When hexagonal Sc3NiIn5 (space group P-62m) is calculated with r2SCAN, the energy above the ground-state hull is 40 meV per atom, the atomisation energy per atom is 3.66 eV/atom, the Fermi-level density of states is 0.36 per eV per atom, the bare Sommerfeld coefficient is 7.56 mJ/(mol K²) and the D_calc is 6.69 g/cc.
When tetragonal NiPt2Cu (space group I4/mmm) is calculated with r2SCAN, the energy above the ground-state hull is 2 meV per atom, the atomisation energy per atom is 5.13 eV/atom, the Fermi-level density of states is 0.61 per eV per atom, the bare Sommerfeld coefficient is 5.80 mJ/(mol K²), the D_calc is 15.99 g/cc and the formation energy with SOC is -0.143 eV/atom.
We ran r2SCAN on Ca2Ag3Ga2 (space group C2/m) and found that its energy above the ground-state hull is 66 meV per atom, its atomisation energy per atom is 2.97 eV/atom, its Fermi-level density of states is 0.41 per eV per atom, its bare Sommerfeld coefficient is 6.79 mJ/(mol K²) and its D_calc is 6.03 g/cc.
When orthorhombic NiCu2Au (space group Pmmm) is calculated with r2SCAN, the energy above the ground-state hull is 66 meV per atom, the atomisation energy per atom is 3.93 eV/atom, the Fermi-level density of states is 0.38 per eV per atom, the bare Sommerfeld coefficient is 3.60 mJ/(mol K²), the D_calc is 12.5 g/cc and the formation energy with SOC is 0.021 eV/atom.
When hexagonal Ti4AuSiC2 (space group P-6m2) is calculated with r2SCAN, the energy above the ground-state hull is 47 meV per atom, the atomisation energy per atom is 6.06 eV/atom, the Fermi-level density of states is 0.54 per eV per atom, the bare Sommerfeld coefficient is 10.16 mJ/(mol K²), the D_calc is 6.85 g/cc and the formation energy with SOC is -0.810 eV/atom.
We ran r2SCAN on Rb3NaZn2F9 (space group P-3m1) and found that its energy above the ground-state hull is 5 meV per atom, its atomisation energy per atom is 3.66 eV/atom, its Fermi-level density of states is 0.22 per eV per atom, its bare Sommerfeld coefficient is 7.8 mJ/(mol K²) and its D_calc is 4.46 g/cc.
We ran r2SCAN on monoclinic Sr2NiGe2 (space group C2/m) and found that its energy above the ground-state hull is 93 meV per atom, its atomisation energy per atom is 3.73 eV/atom, its Fermi-level density of states is 0.60 per eV per atom, its bare Sommerfeld coefficient is 7.10 mJ/(mol K²) and its D_calc is 5.21 g/cc.
When rhombohedral Sc2HfCo9 (space group R-3m) is calculated with r2SCAN, the energy above the ground-state hull is 39 meV per atom, the atomisation energy per atom is 4.93 eV/atom, the Fermi-level density of states is 1.14 per eV per atom, the bare Sommerfeld coefficient is 32.4 mJ/(mol K²), the D_calc is 8.41 g/cc and the formation energy with SOC is -0.185 eV/atom.
When tetragonal Mg2Au3Zn (space group P4/mmm) is calculated with r2SCAN, the energy above the ground-state hull is 3 meV per atom, the atomisation energy per atom is 3.01 eV/atom, the Fermi-level density of states is 0.25 per eV per atom, the bare Sommerfeld coefficient is 3.54 mJ/(mol K²), the D_calc is 11.59 g/cc and the formation energy with SOC is -0.493 eV/atom.
We ran r2SCAN on tetragonal Mn3Ni12Ga (space group P4/mmm) and found that its energy above the ground-state hull is 0.0 meV per atom, its atomisation energy per atom is 4.49 eV/atom, its Fermi-level density of states is 0.43 per eV per atom, its bare Sommerfeld coefficient is 16.2 mJ/(mol K²) and its D_calc is 8.74 g/cc.
When trigonal V2Ru (space group P-3m1) is calculated with r2SCAN, the energy above the ground-state hull is 8 meV per atom, the atomisation energy per atom is 5.58 eV/atom, the Fermi-level density of states is 0.47 per eV per atom, the bare Sommerfeld coefficient is 3.33 mJ/(mol K²) and the D_calc is 8.52 g/cc.
We ran r²SCAN+rVV10 on tetragonal Ca2Eu2BiAsO (space group I4mm) and found that its energy above the ground-state hull is 11 meV per atom, its atomisation energy per atom is 4.39 eV/atom, its Fermi-level density of states is 0.08 per eV per atom, its bare Sommerfeld coefficient is 1.26 mJ/(mol K²), its D_calc is 6.35 g/cc and its formation energy with SOC is -1.858 eV/atom.